orthorhombic Tl<sub>2</sub>InSn<sub>2</sub>Cl<sub>7</sub> (Imm2, #44) by r²SCAN+rVV10 → theoretical band gap 2.46 eV